First-principles data

Compound	Theory	Result
Pmc21 AlInN2(010) [wurtzite (10-10)] on Pbcm TlF(100)	r2SCAN+rVV10 with HSE06 band edges	valence-band offset (AlInN₂ minus TlF) 0.79 eV; conduction-band offset (AlInN₂ minus TlF) -0.19 eV
Pm-3m RbAu(110)/R3m InSe(0001) junction	r2SCAN+rVV10 with HSE06 band edges	valence-band offset (RbAu minus InSe) 1.99 eV; conduction-band offset (RbAu minus InSe) 1.05 eV